{"formula": "ScTi₄N₆", "sg": "Cmcm", "xc": "r2SCAN+DMFT at 600 K with no U on the anions", "DMFT optical spectral weight below 0.5 eV relative to band theory [%]": 95, "DMFT-calculated visible light transmission (VLT) through a 10 nm metal layer [%]": 63, "DMFT solar absorptance of a flat surface [%]": 67.4, "DMFT absorption coefficient at 5000 nm [per μm]": 22.0, "DMFT reflectance at 5000 nm [%]": 71, "theoretical paramagnetic-state gap in the dynamical mean-field theory calculation of optical properties [eV]": 0.0}
{"formula": "Ti₄GeN₃", "sg": "P6₃/mmc", "xc": "r2SCAN+DMFT at 600 K with no U on the anions", "DMFT optical spectral weight below 0.5 eV relative to band theory [%]": 96, "light transmittance τv (10 nm film, DMFT) [%]": 30.8, "solar absorptivity of the planar metal surface from dynamical mean-field theory [%]": 35, "DMFT absorption coefficient at 633 nm [per μm]": 84.4, "DMFT reflectance at 633 nm [%]": 70, "theoretical paramagnetic-state gap in the dynamical mean-field theory calculation of optical properties [eV]": 0.0}